We ran rVV10 on TiMoCAs (P-6m2) and found that its volume of the conventional unit cell (8 atoms) is 109.0 Å³.

When LaMnPdGe₂ (I4̄m2) is calculated with r²SCAN, the volume of the conventional unit cell (10 atoms) is 195.6 Å³.

We ran r²SCAN on Mg₆ZnAl (P4/mmm) and found that its volume of the conventional unit cell (8 atoms) is 160.9 Å³.

We ran PET-OMAD-S (machine-learned potential) on InAlP2 (P-4m2) and found that its volume of the conventional unit cell is 182.3 Å³ and its number of formula units Z is 2.

When Mg₂VO₃ (P3̄m1) is calculated with HSE, the volume of the conventional unit cell is 56.88 Å³ and the number of formula units Z is 1.

When Zr12AlSn3 (P4/mmm) is calculated with r²SCAN, the volume of the conventional unit cell (Z = 1) is 351.5 Å³.

When Rb₂PtS (Cmcm) is calculated with HSE, the volume of the conventional unit cell is 484.5 Å³, the number of atoms in the cell is 16 and the volume per atom is 30.28 Å³.

When Pd₈TcSe₁₅ (P1) is calculated with r²SCAN+rVV10, the volume of the conventional unit cell (24 atoms) is 500.4 Å³.

We ran PET-OMat-S (machine-learned potential) on NiPtSi (P4/nmm) and found that its volume of the conventional unit cell is 77.35 Å³ and its number of atoms in the cell is 6.

When K₂NaScF₆ (I4/m) is calculated with HSE, the volume of the conventional unit cell (20 atoms) is 307.7 Å³.

We ran r²SCAN+D3(BJ)-ATM on AsNbO₄ (P1̄) and found that its volume of the conventional unit cell is 325.0 Å³ and its number of formula units Z is 4.

We ran r²SCAN on Au₂AlBSe₄ (I4̄) and found that its volume of the conventional unit cell is 344.4 Å³, its number of atoms in the cell is 16 and its volume per atom is 21.52 Å³.

We ran BKS (force field) on α-quartz SiO2 (P3221) and found that its volume of the conventional unit cell is 114.5 Å³ and its number of formula units Z is 3.

When Ti₃Co₅Al₂ (P4/mmm) is calculated with SevenNet-0 (machine-learned potential), the volume of the conventional unit cell (10 atoms) is 126.6 Å³.

When VZn₃ (Pm3̄m) is calculated with GGA-PBE, the volume of the conventional unit cell is 55.65 Å³, the number of formula units Z is 1 and the volume per atom is 13.91 Å³.

We ran r²SCAN on Ti₂NiZn₅ (I4/mmm) and found that its volume of the conventional unit cell (16 atoms) is 221.8 Å³.

When Y2HfAs3 (C2/m) is calculated with r²SCAN, the volume of the conventional unit cell is 272.3 Å³ and the number of formula units Z is 2.

We ran r²SCAN on LiLuMgN2 (P2/m) and found that its volume of the conventional unit cell is 115.2 Å³ and its number of atoms in the cell is 10.

When Ag₃CuAl₂ (P3m1) is calculated with AM05, the volume of the conventional unit cell (Z = 1) is 93.41 Å³ and the volume per atom is 15.57 Å³.

When Rb₄BeAsP (R3m) is calculated with HSE, the volume of the conventional unit cell (hexagonal axes) is 790.0 Å³ and the number of atoms in the cell is 21.

When Cs₂PtI₄Cl₂ (P4₂/mnm) is calculated with r²SCAN, the volume of the conventional unit cell (Z = 2) is 715.1 Å³.

When HfMnZn₂ (P3m1) is calculated with r²SCAN, the volume of the conventional unit cell (12 atoms) is 189.1 Å³ and the volume per atom is 15.76 Å³.

When Ta₂Mo₅ (I4/mmm) is calculated with r²SCAN, the volume of the conventional unit cell is 227.9 Å³ and the number of atoms in the cell is 14.

We ran SevenNet-0 (machine-learned potential) on Cr2CSn (P63/mmc) and found that its volume of the conventional unit cell (8 atoms) is 101.7 Å³.

We ran HSE12s on Zr₂Fe (Cmcm) (remark: doubtful: it relaxed to a cell whose proportions differ from the given one's by over 8%) and found that its volume of the conventional unit cell (Z = 4) is 248.6 Å³.

We ran GGA-PBE on InGaO₃ (Cm) and found that its volume of the conventional unit cell (Z = 4) is 254.2 Å³.

We ran GGA-PBE on Lu₂RhAuSb₂ (I4̄2d) and found that its volume of the conventional unit cell (Z = 4) is 566.6 Å³.

We ran r²SCAN on Ta₃W₂Mo (Cmmm) and found that its volume of the conventional unit cell is 201.2 Å³, its number of atoms in the cell is 12 and its volume per atom is 16.76 Å³.

When AlTaNbW₅ (Pm) is calculated with MACE-MPA-0 (machine-learned potential), the volume of the conventional unit cell is 130.4 Å³ and the number of atoms in the cell is 8.

We ran GGA-PBEsol on anatase-type ZrO₂ and found that its volume of the conventional unit cell (Z = 4) is 170.4 Å³.

We ran PET-MAD-S 1.6 (machine-learned potential) on Ba4Cd2BiAsSb2 (Pm) and found that its volume of the conventional unit cell (Z = 1) is 368.1 Å³.

We ran r²SCAN+rVV10 on C₃₀H₁₈N₄O₆ (P1) and found that its volume of the conventional unit cell (58 atoms) is 581.2 Å³ and its volume per atom is 10.02 Å³.